According to DFT-HSE06, Cs2KYBr6 in P2_1/c has a computed smallest valence-to-conduction band separation at the same k-point of 5.78 eV and a computed energy gap including spin-orbit interaction of 5.67 eV.